Calculated properties

- PbAs2O6 [P-31m, no. 162], holes: HSE06 + SOC largest ratio of power factor to scattering time at 600 K with a thermopower of at least 100 μV/K in magnitude 23 ×10¹⁰ W/(m K² s)